Simulation summary

## Ag2HgGeTe4 (P-42c)
r2SCAN+rVV10 results
unit cell volume (Z = 2): 507.5 Å³

## Mg2SnTa2O8 (C2/c)
r2SCAN results
unit cell volume: 651.0 Å³
number of formula units Z: 4

## NbRu2RhAl2 (P4mm)
PET-OMat-S (machine-learned potential) results
unit cell volume: 87.06 Å³
number of formula units Z: 1

## Nb3Mo5 (P4/mmm)
HSE06 results
unit cell volume: 129.5 Å³
number of formula units Z: 1

## Ir6MoSi6 (P6/mmm)
r2SCAN results
remark: doubtful
unit cell volume: 189.0 Å³
number of formula units Z: 1
volume per atom: 14.54 Å³

## Al5N3As2 (Cm)
r2SCAN results
unit cell volume (Z = 2): 287.0 Å³

## Pb2ScBiO6 (R-3)
PBEsol results
volume of the unit cell (hexagonal axes, Z = 3): 421.0 Å³

## Cs3BiU2Se9 (P-3m1)
r2SCAN+rVV10 results
cell volume (15 atoms): 490.5 Å³

## Cd3AsI3 (Cm)
r2SCAN results
volume of the conventional unit cell (14 atoms): 534.0 Å³
volume per atom: 38.14 Å³

## CaAg2Zn10 (Fmmm)
r2SCAN results
cell volume: 842.9 Å³
number of atoms in the cell: 52

## Cr2CN (P-6m2)
OFR2 results
cell volume: 32.47 Å³
number of atoms in the cell: 4

## PtXeF6 (P-1)
r2SCAN+D4 results
unit cell volume (16 atoms): 269.8 Å³
volume per atom: 16.86 Å³

## Dy2Se2S (Immm)
r2SCAN+rVV10 results
volume of the unit cell (Z = 2): 271.7 Å³

## KFeTe2 (C2/m)
r2SCAN results
volume of the conventional unit cell (Z = 4): 562.7 Å³

## Au2CuAlTe4 (Fmm2)
PET-OMat-S (machine-learned potential) results
conventional cell volume: 937.8 Å³
number of formula units Z: 4
volume per atom: 29.31 Å³

## TaWN (P3m1)
LAK results
unit cell volume: 39.13 Å³
number of atoms in the cell: 3

## Fe2NiGa (F-43m)
PET-OMat-S (machine-learned potential) results
unit cell volume (Z = 4): 189.6 Å³
volume per atom: 11.85 Å³

## LaAgOS (P3m1)
LAK results
remark: doubtful: this method may have relaxed the cell to another structure than the given one
unit cell volume (Z = 1): 92.34 Å³

## Mg3Ir2CdSi2 (Cm)
r2SCAN results
unit-cell volume (16 atoms): 268.2 Å³

## Y5Co2Au (I4/mcm)
r2SCAN results
unit cell volume: 763.5 Å³
number of formula units Z: 4
volume per atom: 23.86 Å³

## Li2SrAu2Sb2 (R-3m)
r2SCAN results
cell volume (hexagonal axes, Z = 3): 486.4 Å³

## Mn3PdRh2Te3 (Imm2)
r2SCAN results
unit cell volume: 356.6 Å³
number of formula units Z: 2

## CaOsO3 (I4/mcm)
PET-MAD-S 1.6 (machine-learned potential) results
cell volume V (Z = 4): 232.9 Å³

## monoclinic barium bismuth oxide (C2/m)
r2SCAN results
unit cell volume (Z = 4): 332.3 Å³
volume per atom: 16.62 Å³

## Mg2PdIn2 (P4/mmm)
r2SCAN results
conventional cell volume: 204.6 Å³
number of atoms in the cell: 10
volume per atom: 20.46 Å³

## La5AgPb3 (P6_3/mcm)
SevenNet-0 (machine-learned potential) results
volume of the unit cell (18 atoms): 587.1 Å³

## M'-yttrium orthotantalate (P2/c)
HSE06 results
volume of the unit cell: 147.1 Å³
number of atoms in the cell: 12

## GaAlSe3 (Cc)
r2SCAN results
cell volume V: 504.8 Å³
number of atoms in the cell: 20

## MgLa2Ag (Fm-3m)
OFR2 results
conventional cell volume: 457.4 Å³
number of atoms in the cell: 16
volume per atom: 28.59 Å³

## Mg2Rh3In (P4/mmm)
PET-OMat-S (machine-learned potential) results
unit cell volume (Z = 1): 94.96 Å³
volume per atom: 15.83 Å³

## Ti3AlB4 (P-6m2)
r2SCAN+rVV10 results
unit cell volume (8 atoms): 85.20 Å³
volume per atom: 10.65 Å³

## Cu4Zn4Al (I4/mmm)
r2SCAN results
conventional cell volume (18 atoms): 230.7 Å³